Formula  Symmetry  Method  Small-sphere absorption in water over the 400–700 nm range [μm²/μm³]  Small-sphere absorption in water over the 700–1350 nm range [μm²/μm³]
ScPt5Zn4  P4/mmm  DFT (r2SCAN)  19  4.4
YPS  Pnma, orthorhombic  DFT (r2SCAN)  4.7  1.7
Sr2Zn3Sn  Fmmm, orthorhombic  DFT (r2SCAN)  30  5.5
YRh3Zn2  P6/mmm, hexagonal  DFT (r2SCAN)  20  3.4
Sr2ZrIr4Ge3  P-4m2, tetragonal  DFT (r2SCAN)  13  5.6
Ti2Mo  I4/mmm  DFT (r2SCAN)  11  4.6
ordered Sc2Te2.5S0.5  C2/m, monoclinic  r²SCAN+rVV10  15  2.7
W2Cr  Cmcm, orthorhombic  DFT (r2SCAN)  9.7  4.1
GaSn2Bi  R3m, rhombohedral  r²SCAN+rVV10  7.4  2.4
CaScGe2  Amm2, orthorhombic  DFT (r2SCAN)  11  8.4
Na3PTe4  I-43m, cubic  r²SCAN+rVV10  7.5  0.43
YMgGe  I4/mmm  DFT (r2SCAN)  14  7.1